{"formula": "Ca2NbN3", "sg": "Cmc21", "xc": "GGA-PBE", "total spin moment per formula unit [μB]": 0.00}
{"formula": "Ba₂GeN", "sg": "Pnma", "xc": "r²SCAN", "remark": "the magnetic order is undecided", "net magnetic moment [μB per formula unit]": 0.3}
{"formula": "RuIn2Sn", "sg": "P42/mnm", "xc": "r²SCAN", "magnetic moment [μB/formula unit]": 0.00}
{"formula": "intermetallic TaNbRu₅Co", "sg": "Pmm2", "xc": "GGA-PBE", "magnetic moment [μB per formula unit]": 0.26}
{"formula": "INU", "sg": "P4/nmm", "xc": "rev-vdW-DF2", "total magnetic moment [μB/formula unit]": 2.00}
{"formula": "Al₇Cr₇GeO₄₈Sb₈Tl", "sg": "Cmm2", "xc": "r2SCAN+U", "remark": "the magnetic order is undecided", "total magnetic moment [μB per formula unit]": 14.00}
{"formula": "intermetallic Zr₂TaFe", "sg": "P4mm", "xc": "GGA-PBEsol", "net magnetic moment [μB per formula unit]": 0.65}
{"formula": "WMn₁₆Rh₁₅Si₁₆ (tungsten manganese rhodium silicide)", "sg": "Cm", "xc": "r²SCAN", "net moment [μB/formula unit]": 59.68}
{"formula": "B₂₀P₂₀Si", "sg": "P1", "xc": "r²SCAN", "M_tot per f.u. [μB]": 0.00}
{"formula": "Sn3SbAs", "sg": "C2/c", "xc": "r2SCAN+rVV10", "net moment [μB/formula unit]": 0.00}
{"formula": "KAuSe₂ (potassium gold selenide)", "sg": "P4/mbm", "xc": "GGA-PBE", "total magnetic moment [μB per formula unit]": 0.00}
{"formula": "Ga₃O₇Sb", "sg": "R3c", "xc": "r²SCAN", "magnetic moment [μB per formula unit]": 0.00}
{"formula": "NaLiReI6", "sg": "P312", "xc": "PBEsol+SOC", "remark": "not the ground state", "total spin moment per formula unit [μB]": 2.84}
{"formula": "FeGa2Se4", "sg": "I-4", "xc": "GGA-PBEsol", "remark": "other calculations of this phase find no net moment", "net magnetic moment [μB per formula unit]": 4.00}
{"formula": "InSn₂Sb (indium tin antimonide)", "sg": "I4̄2d", "xc": "r2SCAN+rVV10", "magnetic moment [μB per formula unit]": 0.00}
{"formula": "BrCuO₂Sr₂", "sg": "R3̄m", "xc": "optB86b-vdW", "total spin moment per formula unit [μB]": 0.00}
{"formula": "double perovskite strontium yttrium niobate", "xc": "GGA-PBE", "magnetic moment per formula unit [μB]": 0.00}
{"formula": "TlAu3I4", "sg": "P-1", "xc": "r2SCAN+rVV10", "total magnetic moment [μB per formula unit]": 0.00}
{"formula": "MgCo2AlSe4", "sg": "I-4", "xc": "r²SCAN", "M_tot per f.u. [μB]": 0.00}
{"formula": "Ra₃GaN₃ (radium gallium nitride)", "sg": "Cmcm", "xc": "r²SCAN", "magnetic moment [μB/formula unit]": 0.00}
{"formula": "orthorhombic calcium zirconate", "sg": "Pnma", "xc": "HSE", "total spin moment [μB/formula unit]": 0.00}
{"formula": "Hf2Fe3Sn", "sg": "P63/mmc", "xc": "r²SCAN", "remark": "other calculations of this phase find no net moment", "magnetic moment [μB per formula unit]": 4.51}
{"formula": "RbTaF6", "sg": "R-3", "xc": "r²SCAN", "magnetic moment per formula unit [μB]": 0.00}
{"formula": "CoPd₆B₃ (cobalt palladium boride)", "sg": "P6₃mc", "xc": "r²SCAN", "total magnetic moment [μB per formula unit]": 1.51}